DFT results

orthorhombic Au3 Nb1 Se2 Te2 (Cmm2, no. 35)
functional: DFT (r2SCAN)
remark: doubtful: two programs disagree under PBEsol
unit cell volume (Z = 2): 469.2 Å³

V2CoMg (F-43m)
functional: DFT (LDA)
conventional cell volume (Z = 4): 207.0 Å³
volume per atom: 12.94 Å³

monoclinic C1 Ge1 Si2 (Cm, no. 8)
functional: PET-OMAD-S (machine-learned potential)
unit cell volume: 361.1 Å³
number of formula units Z: 6

hexagonal thallium (P63/mmc, no. 194)
functional: PBE0
unit-cell volume: 60.08 Å³
number of atoms in the cell: 2

hexagonal Ge1 Si1 (P63/mmc, no. 194)
functional: SevenNet-l3i5 (machine-learned potential)
volume of the conventional unit cell (4 atoms): 71.84 Å³

rhombohedral Bi2 Ca1 Li2 Na2 (R-3m, no. 166)
functional: hybrid DFT (HSE06)
volume of the conventional unit cell (hexagonal axes): 557.3 Å³
number of formula units Z: 3

tetragonal Cu1 Ni5 P1 (P4/mmm, no. 123)
functional: optPBE-vdW
volume of the conventional unit cell: 81.42 Å³
number of atoms in the cell: 7
volume per atom: 11.63 Å³

monoclinic Ce2 O6 Zr1 (C2/c, no. 15)
functional: DFT (r2SCAN)
volume of the conventional unit cell (Z = 4): 463.3 Å³
volume per atom: 12.87 Å³

monoclinic Cr2 Ga2 V1 (C2/m, no. 12)
functional: DFT (r2SCAN)
unit-cell volume: 145.3 Å³
number of formula units Z: 2
volume per atom: 14.53 Å³

monoclinic Cu5 Ni1 (C2/m, no. 12)
functional: MEAM (force field)
cell volume V (12 atoms): 139.7 Å³
volume per atom: 11.64 Å³

Lu2IrAl (Fm-3m)
functional: DFT-PBE
conventional cell volume (Z = 4): 324.6 Å³

tetragonal Cu2 Ni3 Pd3 Pt4 (I4/mmm, no. 139)
functional: MACE-MPA-0 (machine-learned potential)
unit cell volume (24 atoms): 333.6 Å³

rhombohedral Cd1 N2 Si1 (R3m, no. 160)
functional: PET-MAD-S 1.6+D3(BJ) (machine-learned potential)
unit cell volume (hexagonal axes): 143.5 Å³
number of formula units Z: 3

tetragonal Co3 Mn4 Ni1 (P4/mmm, no. 123)
functional: MEAM (force field)
volume of the unit cell: 91.51 Å³
number of atoms in the cell: 8
volume per atom: 11.44 Å³

cubic Cd3 Y1 (Pm-3m, no. 221)
functional: DFT (r2SCAN)
volume of the unit cell (Z = 1): 94.84 Å³

trigonal Al1 Ga1 P2 (P3m1, no. 156)
functional: DFT (LDA)
unit cell volume (8 atoms): 158.9 Å³
volume per atom: 19.86 Å³

Li2InBiTe4 (P2/m)
functional: DFT-PBEsol
unit-cell volume (8 atoms): 218.6 Å³
volume per atom: 27.32 Å³

monoclinic Al5 Pt2 Ti1 (P2/m, no. 10)
functional: hybrid DFT (HSE06)
unit cell volume (Z = 1): 120.7 Å³
volume per atom: 15.08 Å³

Na4C2N4H2(CN2) (C2)
functional: DFT (r2SCAN)
unit-cell volume (Z = 2): 363.6 Å³

monoclinic Al4 Co2 Cu1 (C2/m, no. 12)
functional: DFT (r2SCAN)
unit cell volume: 188.8 Å³
number of formula units Z: 2

LuAlNb2O8 (Cm)
functional: DFT-PBEsol
volume of the conventional unit cell: 318.0 Å³
number of formula units Z: 2
volume per atom: 13.25 Å³

orthorhombic Mg2 S3 Te1 Zn2 (Cmmm, no. 65)
functional: DFT (r2SCAN)
cell volume V (16 atoms): 302.7 Å³

orthorhombic Cu3 Se2 Ta1 Te2 (Cmm2, no. 35)
functional: PET-OMat-S (machine-learned potential)
unit cell volume: 402.6 Å³
number of atoms in the cell: 16

NdCoGa (Pnma)
functional: DFT (r2SCAN)
unit cell volume (12 atoms): 233.4 Å³

Ni2CuIn (Pmmn)
functional: PET-OMat-S (machine-learned potential)
conventional cell volume: 106.6 Å³
number of atoms in the cell: 8

orthorhombic hafnia (Pnma, no. 62)
functional: DFT (r2SCAN)
volume of the unit cell (Z = 4): 133.6 Å³
volume per atom: 11.13 Å³

cubic Ir1 P1 Se1 (P213, no. 198)
functional: OFR2
unit cell volume (Z = 4): 196.9 Å³

trigonal Ga1 N2 Sc1 (P3m1, no. 156)
functional: MACE-MPA-0 (machine-learned potential)
conventional cell volume: 52.36 Å³
number of atoms in the cell: 4
volume per atom: 13.09 Å³

orthorhombic Nb1 Si4 Ti1 (Amm2, no. 38)
functional: PET-OMat-S (machine-learned potential)
unit cell volume: 176.7 Å³
number of formula units Z: 2

tetragonal F8 La1 Li5 (I-4m2, no. 119)
functional: r²SCAN+SOC
cell volume V: 307.8 Å³
number of atoms in the cell: 28

Cd5OS4 (I-4m2)
functional: DFT (r2SCAN)
volume of the unit cell (Z = 2): 463.0 Å³
volume per atom: 23.15 Å³

monoclinic Cr1 Mg1 O2 (P2/c, no. 13)
functional: r²SCAN+U
conventional cell volume (8 atoms): 81.68 Å³
volume per atom: 10.21 Å³